[r2SCAN meta-GGA] copper nickel oxide (Cu2NiO2) [C2/c]: quadrupole coupling size (O) = 1.08 MHz, highest NQR line (O) = 0.312 MHz
[r2SCAN meta-GGA] InGaMoO6 [P42nm]: quadrupole coupling size (Ga) = 5.69 MHz, highest NQR line (Ga) = 3.02 MHz, field gradient Vzz (Mo) = 1.67 ×10²¹ V/m², field gradient's asymmetry (Mo) = 0.59, quadrupole coupling size (Mo) = 0.889 MHz, highest NQR line (Mo) = 0.252 MHz